Calculated properties

compound & symmetry & functional & remark & result \\
\hline
Zn8In & I4/mmm & r²SCAN & elastically unstable & second-order elastic constant C$_{11}$ 76.8 GPa; second-order elastic constant C$_{12}$ 104 GPa; second-order elastic constant C$_{13}$ 51.1 GPa; second-order elastic constant C$_{33}$ 130 GPa; second-order elastic constant C$_{44}$ -7.7 GPa; second-order elastic constant C$_{66}$ 41.3 GPa \\
ZnCoO(PO$_{4}$) & P$\bar{1}$ & r2SCAN+U & - & second-order elastic constant C$_{24}$ 1.2 GPa; second-order elastic constant C$_{25}$ 5.0 GPa; second-order elastic constant C$_{26}$ -13.9 GPa; second-order elastic constant C$_{34}$ -10.2 GPa; second-order elastic constant C$_{35}$ -21.9 GPa; second-order elastic constant C$_{36}$ -21.8 GPa \\
C$_{12}$H$_{24}$CaCl$_{2}$N$_{6}$O$_{7}$ & C2 & r2SCAN+rVV10 & - & second-order elastic constant C$_{44}$ 6.9 GPa; second-order elastic constant C$_{55}$ 7.5 GPa; second-order elastic constant C$_{66}$ 9.0 GPa; second-order elastic constant C$_{15}$ -5.7 GPa; second-order elastic constant C$_{25}$ -1.4 GPa; second-order elastic constant C$_{35}$ -4.0 GPa \\
TiCu$_{5}$Sn$_{2}$ & P4/mmm & r²SCAN & - & second-order elastic constant C$_{11}$ 208 GPa; second-order elastic constant C$_{12}$ 71.1 GPa; second-order elastic constant C$_{13}$ 115 GPa; second-order elastic constant C$_{33}$ 149 GPa; second-order elastic constant C$_{44}$ 58.7 GPa; second-order elastic constant C$_{66}$ 25.1 GPa \\
Sc$_{2}$HfZr$_{3}$N$_{6}$ & C2/m & r²SCAN & - & second-order elastic constant C$_{44}$ 188 GPa; second-order elastic constant C$_{55}$ 187 GPa; second-order elastic constant C$_{66}$ 175 GPa; second-order elastic constant C$_{15}$ -21.3 GPa; second-order elastic constant C$_{25}$ 20.9 GPa; second-order elastic constant C$_{35}$ -0.6 GPa \\
Tl$_{2}$Mn(H$_{2}$P$_{2}$O$_{7}$)$_{2}$·2H$_{2}$O & P$\bar{1}$ & r2SCAN+U & - & second-order elastic constant C$_{11}$ 59.8 GPa; second-order elastic constant C$_{12}$ 8.5 GPa; second-order elastic constant C$_{13}$ 8.7 GPa; second-order elastic constant C$_{22}$ 46.2 GPa; second-order elastic constant C$_{23}$ 15.7 GPa; second-order elastic constant C$_{33}$ 49.2 GPa \\
MgTi2 & I4/mmm & r²SCAN & - & second-order elastic constant C$_{11}$ 190 GPa; second-order elastic constant C$_{12}$ 5.2 GPa; second-order elastic constant C$_{13}$ 38.7 GPa; second-order elastic constant C$_{33}$ 154 GPa; second-order elastic constant C$_{44}$ 62.4 GPa; second-order elastic constant C$_{66}$ 7.6 GPa \\
SrFe(AsO$_{4}$)$_{2}$ & C2/m & r2SCAN+U & - & second-order elastic constant C$_{46}$ 27.7 GPa \\
Sr3Rh4Sn4 & I-43m & r²SCAN & - & second-order elastic constant C$_{11}$ 127 GPa; second-order elastic constant C$_{12}$ 65.9 GPa; second-order elastic constant C$_{44}$ 33.5 GPa \\
MgPdPt$_{2}$O$_{6}$ & Cmmm & r²SCAN & - & second-order elastic constant C$_{44}$ 25.2 GPa; second-order elastic constant C$_{55}$ 68.5 GPa; second-order elastic constant C$_{66}$ 105 GPa \\
Ba$_{5}$Ir$_{2}$ & C2/c & r²SCAN & - & second-order elastic constant C$_{11}$ 30.3 GPa; second-order elastic constant C$_{12}$ 14.2 GPa; second-order elastic constant C$_{13}$ 15.7 GPa; second-order elastic constant C$_{22}$ 37.0 GPa; second-order elastic constant C$_{23}$ 14.0 GPa; second-order elastic constant C$_{33}$ 37.4 GPa \\
BiHP4O12 & P-1 & r²SCAN & - & second-order elastic constant C$_{24}$ -9.0 GPa; second-order elastic constant C$_{25}$ 0.2 GPa; second-order elastic constant C$_{26}$ -7.8 GPa; second-order elastic constant C$_{34}$ -16.5 GPa; second-order elastic constant C$_{35}$ -0.5 GPa; second-order elastic constant C$_{36}$ -7.8 GPa \\
Cu$_{2}$ScO$_{4}$ & I4$_{1}$/a & r²SCAN & - & second-order elastic constant C$_{16}$ 23.6 GPa \\
Ba$_{6}$PS$_{4}$ & Cmcm & r2SCAN+rVV10 & - & second-order elastic constant C$_{44}$ 14.3 GPa; second-order elastic constant C$_{55}$ 19.9 GPa; second-order elastic constant C$_{66}$ 31.3 GPa \\
Ti2AuSn & I4/mmm & r²SCAN & - & second-order elastic constant C$_{11}$ 191 GPa; second-order elastic constant C$_{12}$ 111 GPa; second-order elastic constant C$_{13}$ 86.6 GPa; second-order elastic constant C$_{33}$ 215 GPa; second-order elastic constant C$_{44}$ 84.5 GPa; second-order elastic constant C$_{66}$ 90.6 GPa \\
KCe(SO$_{4}$)$_{2}$·H$_{2}$O & P2$_{1}$/c & r2SCAN+U & - & second-order elastic constant C$_{46}$ 6.0 GPa \\
Sn2Ge2O7 & P-1 & r²SCAN & - & second-order elastic constant C$_{24}$ -7.3 GPa; second-order elastic constant C$_{25}$ 4.7 GPa; second-order elastic constant C$_{26}$ 3.6 GPa; second-order elastic constant C$_{34}$ -8.1 GPa; second-order elastic constant C$_{35}$ 6.9 GPa; second-order elastic constant C$_{36}$ -5.6 GPa \\
YRhIr2B2 & Cmmm & r²SCAN & - & second-order elastic constant C$_{11}$ 470 GPa; second-order elastic constant C$_{12}$ 123 GPa; second-order elastic constant C$_{13}$ 196 GPa; second-order elastic constant C$_{22}$ 440 GPa; second-order elastic constant C$_{23}$ 189 GPa; second-order elastic constant C$_{33}$ 325 GPa \\
Y$_{3}$CoBi & P2$_{1}$/m & r2SCAN+rVV10 & - & second-order elastic constant C$_{44}$ 36.7 GPa; second-order elastic constant C$_{55}$ 28.4 GPa; second-order elastic constant C$_{66}$ 44.2 GPa; second-order elastic constant C$_{15}$ -6.8 GPa; second-order elastic constant C$_{25}$ 4.9 GPa; second-order elastic constant C$_{35}$ -6.9 GPa \\
SrGeOS$_{2}$ & P2$_{1}$2$_{1}$2$_{1}$ & r²SCAN & - & second-order elastic constant C$_{11}$ 41.9 GPa; second-order elastic constant C$_{12}$ 21.3 GPa; second-order elastic constant C$_{13}$ 17.4 GPa; second-order elastic constant C$_{22}$ 79.4 GPa; second-order elastic constant C$_{23}$ 22.2 GPa; second-order elastic constant C$_{33}$ 45.6 GPa \\
ZrP$_{2}$Se$_{6}$ & P4$_{2}$/m & r2SCAN+rVV10 & - & second-order elastic constant C$_{16}$ -2.4 GPa \\
MoCrRh$_{2}$ & I4/mmm & r²SCAN & - & second-order elastic constant C$_{11}$ 305 GPa; second-order elastic constant C$_{12}$ 186 GPa; second-order elastic constant C$_{13}$ 169 GPa; second-order elastic constant C$_{33}$ 410 GPa; second-order elastic constant C$_{44}$ 159 GPa; second-order elastic constant C$_{66}$ 175 GPa \\
LaIr & Cmcm & r²SCAN & - & second-order elastic constant C$_{44}$ 39.6 GPa; second-order elastic constant C$_{55}$ 15.3 GPa; second-order elastic constant C$_{66}$ 26.1 GPa \\
AgMnF6 & P-1 & r2SCAN+U & - & second-order elastic constant C$_{11}$ 70.7 GPa; second-order elastic constant C$_{12}$ 9.4 GPa; second-order elastic constant C$_{13}$ 32.4 GPa; second-order elastic constant C$_{22}$ 48.8 GPa; second-order elastic constant C$_{23}$ 25.9 GPa; second-order elastic constant C$_{33}$ 74.1 GPa \\
ZnInGaTe$_{4}$ & I$\bar{4}$ & r2SCAN+rVV10 & - & second-order elastic constant C$_{16}$ 0.4 GPa \\
MgIn$_{4}$Ga & C2/m & r²SCAN & - & second-order elastic constant C$_{11}$ 54.1 GPa; second-order elastic constant C$_{12}$ 38.3 GPa; second-order elastic constant C$_{13}$ 43.2 GPa; second-order elastic constant C$_{22}$ 53.3 GPa; second-order elastic constant C$_{23}$ 43.0 GPa; second-order elastic constant C$_{33}$ 56.3 GPa \\
BaPt$_{2}$Ge$_{2}$ & Cmcm & r²SCAN & - & second-order elastic constant C$_{44}$ 36.5 GPa; second-order elastic constant C$_{55}$ 5.5 GPa; second-order elastic constant C$_{66}$ 52.3 GPa \\
Ti$_{4}$Rh$_{5}$Cu & P4/mmm & r²SCAN & elastically unstable & second-order elastic constant C$_{11}$ 221 GPa; second-order elastic constant C$_{12}$ 249 GPa; second-order elastic constant C$_{13}$ 145 GPa; second-order elastic constant C$_{33}$ 329 GPa; second-order elastic constant C$_{44}$ 67.8 GPa; second-order elastic constant C$_{66}$ 89.8 GPa \\
C$_{14}$H$_{9}$Cl$_{2}$N & P$\bar{1}$ & r2SCAN+rVV10 & - & second-order elastic constant C$_{44}$ 6.1 GPa; second-order elastic constant C$_{55}$ 6.8 GPa; second-order elastic constant C$_{66}$ 4.9 GPa; second-order elastic constant C$_{14}$ 1.5 GPa; second-order elastic constant C$_{15}$ -0.7 GPa; second-order elastic constant C$_{16}$ -3.9 GPa \\
BiInS$_{2}$ & P2$_{1}$/m & r2SCAN+rVV10 & - & second-order elastic constant C$_{46}$ 3.9 GPa \\
Pd3PtAl3Ge & R3 & r²SCAN & - & second-order elastic constant C$_{15}$ 2.9 GPa \\
Ta5WMo6 & Immm & r²SCAN & - & second-order elastic constant C$_{44}$ 76.7 GPa; second-order elastic constant C$_{55}$ 132 GPa; second-order elastic constant C$_{66}$ 76.1 GPa \\